Simulation summary

Q: What does a learned potential, on a structure that the potential relaxed and DFT didn't give for Ca$_{3}$Sb$_{2}$ (R$\bar{3}$c)?
A: The volume by a learned potential, on a structure that it relaxed and DFT didn't is 36.62 Å³ per atom, the formation energy by a learned potential, on a structure that it relaxed and DFT didn't is -1.051 eV per atom and the energy above rivals by a learned potential, on a structure that it relaxed and DFT didn't is 96 meV per atom.
Experiment gives Ca3Sb2 (hexagonal, P-3m1) a formation enthalpy of -728 kJ/mol (298 K).

Task: estimate the a learned potential, on a structure that the potential relaxed and DFT didn't result for KTi2SbO6 (Pma2).
Answer: volume by a learned potential, on a structure that it relaxed and DFT didn't 12.48 Å³ per atom, formation energy by a learned potential, on a structure that it relaxed and DFT didn't -2.643 eV per atom and energy above rivals by a learned potential, on a structure that it relaxed and DFT didn't 45 meV per atom